Computed values

MoNb₂Ta₄W₅ [I4mm] was studied in r²SCAN, where its formation enthalpy equals -0.09 eV per atom.

Within r2SCAN+rVV10, Cd₂SSe [P3m1] is found to have a mean Cd on-site force constant of 93 N/m, a mean Se on-site force constant of 125 N/m and a mean S on-site force constant of 119 N/m.

Within r²SCAN, InB3Sb2As2 [Amm2] is found to have a mean atomic volume of 19.5 Å3/atom.

The Sc_Co defect in CoSn₂ [I4/mcm] (1 in 8) was studied in PBEsol, where its density of states within about 0.4 eV of the Fermi energy equals 0.614 states/eV per atom.

Ba₄GaPt₃ [Pmm2] was studied in r²SCAN, where its perceptual lightness L* equals 72, its a* equals 2, its CIE b* equals 1 and its CIELAB chroma C* equals 2.

BaPdZn2 [R3m] was studied in r²SCAN, where its rigidity modulus equals 16.7 GPa, its modulus of elasticity equals 45.1 GPa, its Poisson's ratio σ equals 0.35, its mass density equals 6.39 g/cm3, its inverse volume compressibility equals 49.6 GPa and its universal anisotropy index A^U equals 1.8.

HgS₂Se₂Zn₃ [Pm] (+2% uniaxial strain along [100]) was studied in r²SCAN, where its softest optical mode frequency at q = 0 (negative if unstable) equals 31.30 1/cm.

Ba₂Cu₅S₆Y [C2/m] was studied in r²SCAN, where its energy above hull (E_hull) equals 5 meV atom⁻¹, its atomisation energy per atom equals 4.55 eV per atom and its mass density equals 5.14 g/cm3.

Sc2I2Br [C2/m] was studied in r2SCAN+rVV10, where its distance between the nearest scandium and bromine atoms equals 2.63 Å and its distance between the nearest scandium and iodine atoms equals 2.86 Å.

Within r2SCAN+U, Br₈Ce₃Cs₂ [P1̄] is found to have a me* at 4° from a of 1.4 m_e and an electron mass parallel to the b-axis of 24 m_e.

Within SCAN+rVV10, Pb₄SeTe₄Zn [I4/mmm] is found to have a formation enthalpy of -0.31 eV per atom.

Within r²SCAN, BCoFe [Ima2] is found to have a rigidity modulus of 145 GPa and a modulus of elasticity of 367 GPa.